First-principles data

| compound | space group | theory | result |
|---|---|---|---|
| Ti₃C₂As | P6₃/mmc | r²SCAN | superconducting gap variation across the Fermi surface (r2SCAN, SOC-corrected where applicable) 33 %; clean-limit London penetration depth (r2SCAN, with any spin-orbit correction) 71 nm; intrinsic coherence length ξ0 (r²SCAN, SOC-corrected where applicable) 16 nm; λ⟨ω²⟩ (r2SCAN, with any SOC correction) 1351 meV²; ω_log 28.4 meV |
| In₃S₄ | Fd3̄m | r²SCAN | superconducting gap variation across the Fermi surface (r2SCAN, SOC-corrected where applicable) 40 %; clean-limit London penetration depth (r2SCAN, with any spin-orbit correction) 87 nm; intrinsic coherence length ξ0 (r²SCAN, SOC-corrected where applicable) 22 nm; λ⟨ω²⟩ (r2SCAN, with any SOC correction) 367 meV²; logarithmic moment ω_log of the Eliashberg spectral function at the r2SCAN level, after any spin-orbit correction 9.9 meV |